{"formula": "FeZn13/Si (110) interface", "xc": "r2SCAN meta-GGA", "energy per unit interface area [J m⁻²]": 1.14}
{"formula": "Li2 Mn1 O6 W1", "sg": "R3", "case": "start: r²SCAN", "xc": "G0W0@r²SCAN", "r2SCAN+G0W0 band gap [eV]": 2.46, "spin-conserving Eg^dir (G0W0/r²SCAN) [eV]": 2.50, "splitting between majority- and minority-spin conduction band minima in r²SCAN-based G0W0 [eV]": 0.00, "valence band edge spin splitting (G0W0 on r2SCAN) [eV]": 0.00}
{"formula": "orthorhombic Rb2ZnCl4 (001)/cubic NaF (100)", "xc": "r²SCAN+rVV10 with HSE06 band edges", "band offset VBM(film) − VBM(substrate) [eV]": 1.29, "band offset CBM(film) − CBM(substrate) [eV]": -1.58}
{"formula": "N6 Sc2 Y1 Zr3", "sg": "C2/m", "xc": "r2SCAN meta-GGA", "modulus of elasticity in shear [GPa]": 165, "Young's modulus E [GPa]": 399, "negative ratio of transverse to axial strain": 0.21, "theoretical density [g cm⁻³]": 6.08, "B [GPa]": 228, "universal anisotropy index A^U": 0.02}
{"formula": "In3 Ti7", "sg": "C2/m", "xc": "r2SCAN meta-GGA", "elastic constant C46 [GPa]": -0.8}
{"formula": "Ca3 Ir1 Na1 O6", "sg": "R-3c", "xc": "r2SCAN meta-GGA", "compression modulus [GPa]": 112}
{"formula": "O3 Sn1 Zr1", "sg": "R-3", "xc": "strained cells' stresses (r²SCAN+rVV10)", "longitudinal elastic constant supplied to AMSET [GPa]": 72}
{"formula": "Bi1 K2 Na1", "sg": "P6_3/mmc", "case": "-1% (0001) biaxial strain", "xc": "HSE06 hybrid DFT", "minimum optical phonon frequency ω_min at the Γ point (imaginary modes negative) [cm-1]": 32.69}
{"formula": "Ga2 Hf2 Sc1", "sg": "P4/mbm", "xc": "r2SCAN meta-GGA", "elastic constant C11 [GPa]": 200, "elastic constant C12 [GPa]": 62.0, "elastic constant C13 [GPa]": 88.0, "elastic constant C33 [GPa]": 160, "elastic constant C44 [GPa]": 102, "elastic constant C66 [GPa]": 80.3}
{"formula": "Au1 In1 Sb1", "sg": "F-43m", "xc": "HSE06 hybrid DFT", "computed bandgap energy [eV]": 0.00}
{"formula": "Cs2 Na2 Pu1 S4", "sg": "C2/m", "xc": "r²SCAN+rVV10", "VBM-referenced center of mass of the occupied S 3p partial DOS [eV]": -1.23}
{"formula": "Ca1 Ge1 O5 Zr1", "sg": "P-1", "case": "oxygen-site fluorine, 2i position, fractional coordinates 0.28, 0.37, 0.6", "xc": "r²SCAN with HSE06 band edges", "charge-state transition level (+/−) referenced to the VBM [eV]": 3.88, "charge-state transition level (+/−) under the CBM [eV]": 1.78}
{"formula": "cubic PbSe (100)/cubic BP (110)", "xc": "r²SCAN+rVV10 with HSE06 band edges", "band offset VBM(film) − VBM(substrate) [eV]": 0.33}
{"formula": "nitrogen dioxide (NO2)", "sg": "Im-3", "case": "under 2 GPa pressure", "xc": "r²SCAN+D3(BJ)", "minimum optical phonon frequency ω_min at the Γ point (imaginary modes negative) [cm-1]": 81.88}
{"formula": "bcc W (110) on orthorhombic BiF3 (101)", "xc": "r²SCAN+rVV10", "remark": "this method failed a lab check: work of separation", "ideal work of separation [J m⁻²]": 1.63}
{"formula": "MgAu2Ga", "sg": "P63/mmc", "case": "(10-10) surface, ending in half a plane of Ga over MgAu2", "xc": "r2SCAN meta-GGA", "surface energy [J m⁻²]": 1.09}